First-principles data

r2SCAN + spin-orbit coupling gives holes in ZnBeS2 in I-42d a highest power factor over relaxation time (300 K) of 17 ×10¹⁰ W/(m K² s), a highest power factor over relaxation time (600 K) of 50 ×10¹⁰ W/(m K² s) and a highest power factor over relaxation time (900 K) of 86 ×10¹⁰ W/(m K² s). HSE06 + spin-orbit coupling predicts that holes in MgZn7O8 in P3m1 has a highest power factor over relaxation time (300 K) of 14 ×10¹⁰ W/(m K² s), a highest power factor over relaxation time (600 K) of 37 ×10¹⁰ W/(m K² s) and a highest power factor over relaxation time (900 K) of 56 ×10¹⁰ W/(m K² s). HSE06 + spin-orbit coupling predicts that electrons in claudetite (As2O3) in P21/c has a highest power factor over relaxation time (300 K) of 7.9 ×10¹⁰ W/(m K² s), a highest power factor over relaxation time (600 K) of 19 ×10¹⁰ W/(m K² s) and a highest power factor over relaxation time (900 K) of 28 ×10¹⁰ W/(m K² s). HSE06 + spin-orbit coupling gives electrons in WO2F2 in Pmc21 a highest power factor over relaxation time (300 K) of 9.8 ×10¹⁰ W/(m K² s), a highest power factor over relaxation time (600 K) of 19 ×10¹⁰ W/(m K² s) and a highest power factor over relaxation time (900 K) of 28 ×10¹⁰ W/(m K² s). r2SCAN + spin-orbit coupling gives free carriers (electrons) in ScAl₃N₄ in Cm, no. 8 a highest power factor over relaxation time (with a coefficient of at least 100 microvolt per K, 300 K) of 14 ×10¹⁰ W/(m K² s). r2SCAN + spin-orbit coupling predicts that free carriers (electrons) in germanium monosulfide in P4/nmm, no. 129 (remark: The undoped crystal's own electrons and holes change the coefficient by 10 μV/K or more up to 10¹⁹ per cm³ at 900 K, and the second set's often at heavier doping and lower temperature too. Those values hang on the gap, and on giving electrons and holes the same relaxation time. r2SCAN usually makes a gap too narrow. HSE06 gives these bands a gap of 1.13 eV) has a highest power factor over relaxation time (300 K) of 68 ×10¹⁰ W/(m K² s), a highest power factor over relaxation time (600 K) of 150 ×10¹⁰ W/(m K² s) and a highest power factor over relaxation time (900 K) of 230 ×10¹⁰ W/(m K² s). r2SCAN + spin-orbit coupling predicts that p-type transport in CsHS₂O₇ in P1̄, no. 2 (remark: The holes are so heavy that they may hop rather than move in bands, which the calculation assumes) has a highest power factor over relaxation time (300 K) of 4.3 ×10¹⁰ W/(m K² s), a highest power factor over relaxation time (600 K) of 3.6 ×10¹⁰ W/(m K² s) and a highest power factor over relaxation time (900 K) of 2.8 ×10¹⁰ W/(m K² s). HSE06 + spin-orbit coupling predicts that p-type transport in BaYAgSe₃ in Cmcm, no. 63 has a highest power factor over relaxation time (300 K) of 4.6 ×10¹⁰ W/(m K² s), a highest power factor over relaxation time (600 K) of 14 ×10¹⁰ W/(m K² s) and a highest power factor over relaxation time (900 K) of 23 ×10¹⁰ W/(m K² s).